Simulation summary

1. Pd6Au3Al [P21/m]: DFT (r2SCAN) average volume per atom 16 Å³ per atom
2. Li3BS3 [Pnma], P_S defect, 4c site (0.3, 0.25, 0.16): r2SCAN with HSE06 band edges unpaired-spin count for q = +2 1, unpaired-spin count for q = +1 0.00, unpaired-spin count for q = 0 1, unpaired-spin count for q = -1 0.00
3. La2CuAgGe2 [P-6m2]: DFT (PBEsol) (remark: without LO-TO splitting) ω_max(Γ) 216 cm-1
4. InRu2O6 [P321]: DFT (r2SCAN) formation energy per atom -1.2 eV/atom